First-principles data

Calculations on BaCa2Bi2 (P-3m1) with DFT-PBEsol yield a volume of the conventional unit cell (5 atoms) of 196.4 Å³.
With r²SCAN+rVV10, we obtain for wurtzite BeO (P63mc) a volume of the conventional unit cell (Z = 2) of 27.28 Å³ and a volume per atom of 6.820 Å³.
Calculations on Pb2TaTiO6 (Fm-3m) with DFT-PBEsol yield a unit-cell volume (Z = 4) of 506.7 Å³.
Calculations on LaNbO3 (Pbca) with DFT (r2SCAN) yield a conventional cell volume (Z = 8) of 567.2 Å³.
With SevenNet-0 (machine-learned potential), we obtain for LuCoSi (P4/nmm) a unit cell volume of 99.97 Å³ and a number of atoms in the cell of 6.
Calculations on ZnCdSn2As2P2 (P1) with DFT-PBEsol yield a conventional cell volume of 199.8 Å³ and a number of atoms in the cell of 8.
With DFT (r2SCAN), we obtain for GeS2 (P3121) a cell volume (Z = 3) of 210.2 Å³.
Calculations on Ba4Pt3O9 (P1) with DFT (r2SCAN) yield a unit cell volume of 764.6 Å³ and a number of formula units Z of 3.
With DFT (r2SCAN), we obtain for Co3Pd (P63/mmc) a unit-cell volume (8 atoms) of 95.12 Å³.
With DFT-PBEsol, we obtain for K2HfTaO6 (Fm-3m) a unit cell volume of 536.6 Å³, a number of formula units Z of 4 and a volume per atom of 13.42 Å³.
With r²SCANh, we obtain for Li7N2Cl (R3m) a cell volume (hexagonal axes) of 337.5 Å³ and a number of atoms in the cell of 30.
Calculations on Li6CeU2N6 (P-3) with DFT (r2SCAN) yield a unit-cell volume of 180.3 Å³ and a number of atoms in the cell of 15.
Calculations on SrYSi (I4/mmm) with hybrid DFT (HSE06) yield a unit-cell volume of 363.3 Å³ and a number of atoms in the cell of 12.
With DFT (r2SCAN), we obtain for Ti2TaMnCo4 (P4/mmm) a conventional cell volume of 106.5 Å³ and a number of atoms in the cell of 8.
Calculations on Ag2In5 (C2/m) with PET-MAD-S 1.6 (machine-learned potential) yield a unit-cell volume (14 atoms) of 315.7 Å³.
Calculations on Ba2AuN (R-3m) with DFT (r2SCAN) yield a conventional cell volume (hexagonal axes, Z = 3) of 338.3 Å³ and a volume per atom of 28.19 Å³.
With DFT-PBEsol, we obtain for silicon-III a volume of the conventional unit cell (16 atoms) of 287.7 Å³ and a volume per atom of 17.98 Å³.
Calculations on yttrium oxybromide (P4/nmm) with MACE-MPA-0 (machine-learned potential) yield a unit cell volume of 127.1 Å³, a number of formula units Z of 2 and a volume per atom of 21.18 Å³.
With r²SCAN+rVV10, we obtain for PbPtTe (P213) a volume of the unit cell (Z = 4) of 292.1 Å³.
With DFT (r2SCAN), we obtain for Zr12As13 (P-3m1) a unit cell volume of 523.5 Å³ and a number of formula units Z of 1.
Calculations on La3PI3 (I4132) with r²SCAN+rVV10 yield a unit cell volume (Z = 8) of 1934 Å³.
Calculations on Ge2As2Te5 (P-3m1) with rev-vdW-DF2 yield a unit-cell volume (Z = 1) of 248.6 Å³.
Calculations on CuIn4 (I4/mmm) with PET-OMat-S (machine-learned potential) (remark: doubtful: it relaxed to a cell whose proportions differ from the given one's by over 8%) yield a unit cell volume of 235.0 Å³, a number of atoms in the cell of 10 and a volume per atom of 23.50 Å³.
Calculations on Sc2AlN3 (C2/m) with DFT-PBE yield a unit cell volume (24 atoms) of 254.2 Å³.